DFT results

Calculations on ordered K1.5Na1.5SbO4 (space group P2) with MACE-MPA-0+D3(BJ) (machine-learned potential) yield a volume of the unit cell (16 atoms) of 236.9 Å³ and a volume per atom of 14.81 Å³.

Calculations on AuNiSn2 (space group P-3m1) with r²SCAN yield a unit-cell volume (4 atoms) of 78.10 Å³.

With PET-MAD-S 1.6 (machine-learned potential), we obtain for AuBa6Mg (space group I4/mmm) a unit cell volume (Z = 2) of 786.3 Å³.

With vdW-DF3-opt2, we obtain for Heusler Co2GaV a cell volume (Z = 4) of 187.0 Å³.